First-principles data

[r2SCAN+rVV10] Bi4Sm3 in P4/nmm, No. 129, (001) facet: vacuum work function = 4.24 eV
[r²SCAN] Nb5TaSb2 in P-4m2, No. 115, (001) facet, top layer half a layer of Nb, then Nb2Sb: vacuum work function = 3.70 eV
[r²SCAN] IrBaGe3 in I4mm, No. 107, (001) facet, top layer half a layer of Ba, then Ge: vacuum work function = 2.19 eV
[r²SCAN] Zr3Cr2Ga6 in Pmmn, (011) surface, ending in 2 Cr over Ga: vacuum work function = 4.06 eV
[r²SCAN] Heusler AlTiCo2, (100) facet, top layer 2 Co, then TiAl: vacuum work function = 4.35 eV
[HSE] In2MgP2 in P63/mmc, No. 194, (10-10) facet, 10.2 Å slab: vacuum work function = 5.04 eV
[r²SCAN] In5CdMg2 in Pbam, No. 55, (041) facet: vacuum work function = 3.88 eV
[r²SCAN] tetragonal Nb5Ge3, (411) facet: vacuum work function = 4.04 eV
[r²SCAN] Ir5MnY2B2 in P4/mbm, No. 127, (311) facet: vacuum work function = 3.93 eV
[r²SCAN] Ti4Mo3Co in R-3m, (02-21) surface: vacuum work function = 3.86 eV
[MS-B86bl] CoRu4, (0001)-oriented film, ~11 Å thick ({111} of the parent cubic lattice): vacuum work function = 4.75 eV
[HSE] CoFe5Mn2 in I4mm, No. 107, (100) facet, 7.9 Å slab (remark: doubtful): vacuum work function = 4.69 eV